First-principles data

Within DFT-r2SCAN, hexagonal Au3Ta (P-6m2) is found to have an interband imaginary permittivity ε″ at 0.5 eV of 20, an interband imaginary permittivity ε″ at 0.75 eV of 38, an interband imaginary permittivity ε″ at 1 eV of 41, an interband imaginary permittivity ε″ at 1.25 eV of 43, an interband imaginary permittivity ε″ at 1.5 eV of 50 and an interband imaginary permittivity ε″ at 2 eV of 23.